[revTPSS] MgBNi₃ (Pm3̄m, No. 221): unit cell volume (Z = 1) = 55.71 Å³, volume per atom = 11.14 Å³
[r2SCAN+D3] ZrIrSn (P-62c): unit cell volume = 341.1 Å³, number of formula units Z = 6, volume per atom = 18.95 Å³
[DFT-PBEsol] Co₃NiSi₂ (Pm, No. 6): unit cell volume (12 atoms) = 124.2 Å³
[DFT-PBEsol] Na2Ho3Ir4Sn4Si6 (P4/mbm): unit cell volume (38 atoms) = 743.7 Å³